Calculated properties

| crystal | space group | method | remark | result |
|---|---|---|---|---|
| tetragonal InGaAs2(001) [zincblende (100)] covered by cubic copper(I) iodide (100), fit 4 | - | r2SCAN+rVV10 with HSE06 band edges | not checked against measurements | valence offset (film less substrate) 0.03 eV; conduction offset (film less substrate) 2.03 eV |
| AlBeF5 | C2/c, No. 15 | r²SCAN | - | formation energy -3.71 eV per atom |